Calculated properties

Within r2SCAN+rVV10, GdPt3Si in #99 is found to have a unit cell volume (Z = 1) of 88.25 Å³.
Within rev-vdW-DF2, Mg2RhIn3 in #166 is found to have a cell volume V (hexagonal axes, Z = 3) of 385.3 Å³ and a volume per atom of 21.40 Å³.
Cs2PbSnBr5Cl in #38 was studied in PET-OMAD-S (machine-learned potential), where its unit-cell volume (Z = 2) equals 771.0 Å³.
S (elemental sulfur) in #152 was studied in DFT (PBE), where its cell volume equals 104.3 Å³, its number of atoms in the cell equals 3 and its volume per atom equals 34.77 Å³.
Within SevenNet-l3i5 (machine-learned potential), MgLaNi2P2 in #164 is found to have a volume of the unit cell of 96.49 Å³ and a number of formula units Z of 1.
Within r2SCAN+rVV10, Pb2HgO2I2 in C2/m is found to have a cell volume V (Z = 2) of 358.5 Å³ and a volume per atom of 25.61 Å³.
Within PET-OMat-S (machine-learned potential), PtNi3Si4 in #6 is found to have a unit cell volume (Z = 1) of 103.7 Å³.
Within DFT (PBEsol), Ni2PBr in #187 is found to have a unit-cell volume (4 atoms) of 58.93 Å³ and a volume per atom of 14.73 Å³.
HfSi2 (hafnium disilicide) in #180 was studied in MACE-MPA-0 (machine-learned potential), where its unit cell volume (Z = 3) equals 144.3 Å³.
NbZnI4 in #12 was studied in vdW-DF-cx, where its unit cell volume (12 atoms) equals 371.6 Å³.
Within r2SCAN+rVV10, K4U3S10 in #107 is found to have a cell volume of 966.3 Å³ and a number of atoms in the cell of 34.
CeSnO4 in #123 was studied in SevenNet-l3i5 (machine-learned potential), where its volume of the conventional unit cell (Z = 1) equals 75.89 Å³ and its volume per atom equals 12.65 Å³.
Within DFT (r2SCAN), RbO3I in #160 is found to have a unit cell volume (hexagonal axes) of 278.5 Å³ and a number of formula units Z of 3.
Within rev-vdW-DF2, SnSe2 (stannic selenide) in #14 is found to have a volume of the unit cell (Z = 8) of 755.8 Å³.
Within r2SCAN+rVV10, La3GeS6 in #36 is found to have a cell volume (Z = 4) of 1054 Å³.
Within PET-OMat-S (machine-learned potential), RuNiSi in P4/nmm is found to have a unit cell volume of 74.26 Å³ and a number of atoms in the cell of 6.
In4SnSe4 in #205 was studied in r2SCAN+rVV10, where its volume of the conventional unit cell (72 atoms) equals 2084 Å³.
V4Mo5 in #139 was studied in PET-MAD-S 1.6 (machine-learned potential), where its unit-cell volume equals 263.6 Å³, its number of atoms in the cell equals 18 and its volume per atom equals 14.65 Å³.
ZrCu2In in #225 was studied in DFT (r2SCAN), where its cell volume V equals 260.3 Å³ and its number of atoms in the cell equals 16.
HfMoN in #129 was studied in DFT (r2SCAN), where its cell volume V equals 78.78 Å³ and its number of atoms in the cell equals 6.
HfAl2 in #141 was studied in DFT (r2SCAN), where its unit cell volume (Z = 8) equals 418.6 Å³.
Within PET-OMAD-S (machine-learned potential), In6N4PAs in #156 is found to have a volume of the conventional unit cell (12 atoms) of 225.3 Å³ and a volume per atom of 18.78 Å³.
Within DFT (PBE), K6TaNbSe16 in #5 is found to have a cell volume V of 1524 Å³, a number of formula units Z of 2 and a volume per atom of 31.75 Å³.
Ce2BiI2 in #166 was studied in r2SCAN+rVV10, where its unit cell volume (hexagonal axes) equals 587.4 Å³ and its number of atoms in the cell equals 15.